| crystal | space group | method | result |
|---|---|---|---|
| Cs₃AcPu₂Te₆ | C2/m | r²SCAN+rVV10 | cesium 5p occupation number per atom 6.0; mean energy of the filled cesium 5p states measured from the valence band edge -8.66 eV; actinium 6d occupation number per atom 1.8; actinium 5f occupation number per atom 0.4; mean energy of the filled actinium 5f states measured from the valence band edge -2.45 eV; plutonium 6d occupation number per atom 2.0 |
| La₅Ag₄Ga | P4/mmm | r2SCAN | gallium 4s occupation number per atom 1.2; centroid of the occupied Ga 4s PDOS (EF = 0) -5.97 eV; gallium 4p occupation number per atom 2.0; centroid of the occupied Ga 4p PDOS (EF = 0) -1.45 eV |
| CaNiP₂ | I4̄m2 | r2SCAN | nickel 3d occupation number per atom 8.9; centroid of the occupied Ni 3d PDOS (EF = 0) -2.15 eV; phosphorus 3p occupation number per atom 4.0; centroid of the occupied P 3p PDOS (EF = 0) -3.52 eV |
| lithiowodginite (LiTa₃O₈) | - | r2SCAN | tantalum 5d occupation number per atom 2.3; mean energy of the filled tantalum 5d states measured from the valence band edge -3.59 eV; oxygen 2p occupation number per atom 4.9; mean energy of the filled oxygen 2p states measured from the valence band edge -2.24 eV |